First-principles data

Compound & Symmetry & Method & Remark & Result \\
\hline
Co6RhPt & Fm-3m & r2SCAN & - & total spin moment per formula unit 13.30 μB \\
Mo$_{2}$SiO$_{4}$ & Fddd & r2SCAN+U & - & magnetic moment 0.00 μB/formula unit \\
Li$_{2}$V$_{12}$O$_{29}$ & C2/m & r2SCAN+U & the magnetic order is undecided & magnetic moment 4.00 μB per formula unit \\
Mn3GaAl5Ge & Cmcm & r2SCAN & the magnetic order is undecided & magnetic moment 2.62 μB per formula unit \\